First-principles data

DFT-PBEsol run on CrMo3C2 in Fmm2 finished: unit cell volume = 261.4 Å³, number of formula units Z = 4, volume per atom = 10.89 Å³
DFT (LDA) run on VCoAs in Pnma finished: unit cell volume (12 atoms) = 143.9 Å³, volume per atom = 11.99 Å³
optB86b-vdW run on PbSb2Te4 in R-3m finished: unit cell volume (hexagonal axes) = 689.0 Å³, number of formula units Z = 3
DFT-r2SCAN run on Zr4SeS in P4mm finished: unit cell volume = 124.9 Å³, number of atoms in the cell = 6, volume per atom = 20.81 Å³
DFT-r2SCAN run on Au2O2(SO4) in Pc finished: unit cell volume = 242.6 Å³, number of atoms in the cell = 18
DFT-r2SCAN run on ScZrNb18V18C38 in R-3 finished: unit cell volume (hexagonal axes, 228 atoms) = 2335 Å³
PW91 run on LuScTa2O8 in Cm finished: unit cell volume (Z = 2) = 348.7 Å³
DFT-r2SCAN run on BaAu2Ga in Pmmn finished: unit cell volume = 205.5 Å³, number of formula units Z = 2